crystal  symmetry  method  θD from the mean sound velocity [K]
L21 AlCo2Zr  -  DFT (PBEsol)  479.0
cubic AlCoCuMn  F-43m  DFT (PBEsol)  428.1